Simulation summary

With sX-LDA, we obtain for MnNaCs2H6 (P-3m1, #164) (remark: another spin order may be lower) a total spin moment per formula unit of 2.0 μB. Calculations on Cs2Nd2SeO6TeI4 (Pm, #6) with HSE (remark: 4f moments left out) yield a magnetic moment of 0.00 μB/formula unit. With r2SCANh, we obtain for K2NaAlP2 (Ibam) a net magnetic moment of 0.00 μB per formula unit. With HSEsol, we obtain for InCuRb2Br6 (R3, #146) a net moment per formula unit of 0.00 μB. Calculations on PbCsSb (Imm2, #44) with r²SCAN yield a total spin moment of 0.00 μB/formula unit. Calculations on Sc4Li3Po8 (P-3m1, #164) with r2SCAN+rVV10 yield a total spin moment per formula unit of 0.00 μB. With r²SCAN, we obtain for Al2PdLi (Fm-3m, #225) a magnetic moment of 0.00 μB/formula unit. Calculations on CeSb (Fm-3m, #225) with r2SCAN+rVV10 yield a total spin moment per formula unit of 0.00 μB. With r2SCAN+rVV10, we obtain for HfSiS (P4/nmm, #129) a magnetic moment per formula unit of 0.00 μB. With r²SCAN, we obtain for CrLiCsO4 (P2_1/c, #14) a net moment per formula unit of 0.00 μB. Calculations on CrMnKCl6 (R3, #146) with GGA-PBE yield a magnetic moment of 8.00 μB per formula unit. With r²SCAN, we obtain for KCu4Se3 (P4/mmm) a total spin moment of 0.00 μB/formula unit. Calculations on CaZn2N2 (P-3m1) with r²SCAN yield a magnetic moment per formula unit of 0.00 μB. With HSE, we obtain for ScAl(BO3)2 (R-3) a net moment of 0.00 μB per formula unit. With r²SCAN, we obtain for AgNa2Rb3F9 (C2/m, #12) a total magnetic moment per formula unit of 1.00 μB. Calculations on ZnCs3F6 (C2/m, #12) with r²SCAN yield a total magnetic moment of 1.0 μB per formula unit. With r²SCAN, we obtain for NbNi3Ag2O8 (R-3m, #166) (remark: another spin order may be lower) a total magnetic moment of 3.00 μB per formula unit. With r²SCAN, we obtain for Ga2Ba3O6 (C2/c, #15) a net moment of 0.00 μB/formula unit. With r²SCAN, we obtain for PbTi3O (Cmcm, #63) a net moment per formula unit of 0.00 μB. With HISS, we obtain for AlFeLa2O6 (P4/mmm, #123) (remark: another spin order may be lower) a net magnetic moment of 5.0 μB per formula unit. With r²SCAN, we obtain for CdBa2As2 (Ibam, #72) a magnetic moment of 0.00 μB per formula unit. Calculations on Nb2NTe2 (R-3m, #166) with GGA-PBE yield a net moment per formula unit of 0.00 μB. With GGA-PBE, we obtain for Heusler SnCo2Ti a total spin moment of 1.90 μB per formula unit. Calculations on Nb2Sn4Hf2O13 (P2_1, #4) with r²SCAN yield a magnetic moment of 0.00 μB per formula unit. With DFT-LDA, we obtain for Zn4TiZr (F-43m, #216) a net magnetic moment per formula unit of 1.55 μB. With HSE, we obtain for ZrInAgF8 (Cc, #9) a total spin moment of 0.00 μB per formula unit. Calculations on TaZr3O3NS4 (C2/m, #12) with r²SCAN yield a net magnetic moment of 0.00 μB per formula unit. With r2SCAN+rVV10, we obtain for Mg2CaP2 (P-3m1, #164) a magnetic moment of 0.00 μB per formula unit. Calculations on VMnSc2O6 (R3, #146) with r²SCAN (remark: other calculations of this phase find no net moment) yield a magnetic moment per formula unit of 6.0 μB. With GGA-PBE, we obtain for WTa (Pnma, #62) a net moment of 0.00 μB/formula unit. Calculations on UAs2 (Cmmm) with HSE yield a net moment of 2.06 μB per formula unit. With r²SCAN, we obtain for FeSmSi (P4/nmm, #129) (remark: 4f moments left out) a net magnetic moment of 0.00 μB/formula unit.